crystal; space group; theory; result
Ca5MgS6; C2/m; DFT-PBEsol; volume of the conventional unit cell (Z = 2) 517.0 Å³
FrBaF3; R3c; DFT-HSE06; unit cell volume (hexagonal axes, 30 atoms) 772.3 Å³